Simulation summary

With r2SCAN, we obtain for strontium metaniobate [Amm2] a unit cell volume (18 atoms) of 248.8 Å³ and a volume per atom of 13.82 Å³.
With MACE-MPA-0 (machine-learned potential), we obtain for Ta2Co2Al [P4/mbm] a unit cell volume of 143.4 Å³ and a number of formula units Z of 2.
Calculations on Nb12Si11B [Amm2] with r2SCAN yield a unit cell volume of 721.4 Å³, a number of formula units Z of 2 and a volume per atom of 15.03 Å³.
With HSE06, we obtain for SnTa2O6 [Pbcn] a unit cell volume (Z = 4) of 481.0 Å³ and a volume per atom of 13.36 Å³.
Calculations on Ni8Sn [I4/mmm] with PET-OMat-S (machine-learned potential) yield a unit cell volume of 210.7 Å³, a number of atoms in the cell of 18 and a volume per atom of 11.71 Å³.
Calculations on magnesium nitride chloride [R-3m] with r2SCAN yield a unit cell volume (hexagonal axes) of 167.3 Å³ and a number of formula units Z of 3.
With MACE-MPA-0 (machine-learned potential), we obtain for Fe2PtPd [Pmmm] a unit cell volume (Z = 1) of 56.29 Å³ and a volume per atom of 14.07 Å³.
With MACE-MPA-0+D3(BJ) (machine-learned potential), we obtain for Bi2S3 [R-3m] a unit cell volume (hexagonal axes, Z = 3) of 387.4 Å³ and a volume per atom of 25.83 Å³.
Calculations on Pr2SeS2 [Pnma] with HSE06+D3 yield a unit cell volume of 484.2 Å³, a number of atoms in the cell of 20 and a volume per atom of 24.21 Å³.
Calculations on tetragonal cesium superoxide with PBE+D3 yield a unit cell volume (Z = 2) of 150.2 Å³.
Calculations on SrMo2Si2C [P4/mmm] with r2SCAN yield a unit cell volume of 99.27 Å³ and a number of atoms in the cell of 6.
With GFN1-xTB (tight binding), we obtain for Sn3Ge5 [P-43m] a unit cell volume (8 atoms) of 216.8 Å³.
With r2SCAN, we obtain for Ta2NbIr [P4/mmm] a unit cell volume of 67.23 Å³, a number of formula units Z of 1 and a volume per atom of 16.81 Å³.
Calculations on YbIr3Ge2 [Imma] with r2SCAN yield a unit cell volume (Z = 4) of 407.5 Å³.
Calculations on Sr2ScCuO6 [Fm-3m] with LDA+U yield a unit cell volume of 459.6 Å³ and a number of atoms in the cell of 40.
Calculations on ScCuZn3 [P2_1/m] with r2SCAN yield a unit cell volume (Z = 2) of 152.3 Å³ and a volume per atom of 15.23 Å³.